LiV$_{3}$O$_{6}$ (P1) was studied in G₀W₀@HSE06, where its least direct gap within one spin by G0W0 from HSE06 equals 2.00 eV, its splitting of the conduction edge between the spins by G0W0 from HSE06 equals 0.63 eV, its band gap by G0W0 from HSE06 equals 1.90 eV and its splitting of the valence edge between the spins by G0W0 from HSE06 equals 2.65 eV.